{"formula": "LiAg2", "sg": "No. 139", "xc": "r2SCAN", "mass per unit volume [g cm⁻³]": 7.62, "decomposition energy ΔEd (compound minus competing phases) [meV/atom]": 24, "cohesive energy Ec [eV/atom]": 2.55, "Fermi-level density of states [per eV per atom]": 0.26}
{"formula": "Cs7Tl2Bi3Sb6", "sg": "No. 160", "xc": "r2SCAN+rVV10", "mass per unit volume [g cm⁻³]": 6.08, "cohesive energy Ec [eV/atom]": 2.38}